DFT results

| crystal | symmetry | theory | electronic heat capacity coefficient [mJ/(mol K²)] |
|---|---|---|---|
| ordered Mo0.5W0.5IrRh3Ni3 | I-42m | PBEsol+DMFT | 46.848 |